Simulation summary

- Re8CrFeSi6 [I-42m]: PBEsol (remark: another spin order may be lower) magnetic moment 2.25 μB per formula unit
- tetragonal FeLaNaO4 [No. 129]: r2SCAN+U (remark: the magnetic order is undecided) magnetic moment 4.00 μB per formula unit
- tetragonal InCuGeTe4 [No. 82]: r2SCAN+rVV10 magnetic moment 0.00 μB per formula unit
- Ru2P [Pnma]: r2SCAN magnetic moment 0.95 μB per formula unit